formula & space group & functional & isochoric heat capacity CV at T = 50 K [J/(mol K)] & isochoric heat capacity CV at T = 100 K [J/(mol K)] & isochoric heat capacity CV at T = 200 K [J/(mol K)] & isochoric heat capacity CV at T = 298 K [J/(mol K)] & isochoric heat capacity CV at T = 600 K [J/(mol K)] & isochoric heat capacity CV at T = 1000 K [J/(mol K)] \\
\hline
Zn₃GaAlSe₆ & R3 & r2SCAN & 89 & 174 & 239 & 256 & 270 & 273 \\
ZnBeGe2N4 & I-4 & r2SCAN & 10.4 & 40.0 & 91.2 & 129.6 & 176.0 & 190.4 \\
BaYAuTe3 & P21/m & r2SCAN+rVV10 & 87.6 & 127.2 & 143.4 & 147.0 & 148.8 & 149.4 \\
Ba₂ScAsO₆ & Fm3̄m & r2SCAN & 27 & 82 & 161 & 199 & 235 & 244 \\
chalcopyrite BeSiAs₂ & - & r2SCAN & 14.8 & 37.6 & 66.8 & 81.2 & 94.4 & 97.6 \\
BaYCo₂O₅ & P1 & r2SCAN+U & 33.3 & 89.1 & 156.6 & 186.3 & 213.3 & 220.5 \\
CaRh2Sn & Fm-3m & r2SCAN & 31.2 & 66.8 & 88.8 & 94.8 & 98.4 & 99.2 \\
K₄(CO₃)₂·3H₂O & C2/c & r2SCAN+rVV10 & 84 & 181 & 258 & 307 & 395 & 447 \\
Na2Tl2B10O17 & C2/c & r2SCAN & 102 & 186 & 319 & 425 & 620 & 707 \\
Ag₂Ga₂GeO₆ & C2/m & r2SCAN & 40 & 87 & 164 & 209 & 254 & 267 \\
BeSiP₂ & I4̄2d & r2SCAN & 5.6 & 24.0 & 56.0 & 74.4 & 92.0 & 96.8 \\
BaMnPF & P4/nmm & r2SCAN & 24.4 & 57.2 & 84.4 & 92.4 & 98.0 & 99.2 \\
Cs₂BiWO₄(PO₄) & Ibca & r2SCAN & 91 & 151 & 211 & 246 & 295 & 312 \\
HI & C2/c & r2SCAN+rVV10 & 22.0 & 27.4 & 35.2 & 38.2 & 42.2 & 45.6 \\
Mg3HfZr2N6 & C2/m & r2SCAN & 22 & 78 & 175 & 228 & 278 & 292 \\
CsWCl6 & C2/c & r2SCAN+U+rVV10 & 79.2 & 132.0 & 173.6 & 186.4 & 196.0 & 198.4 \\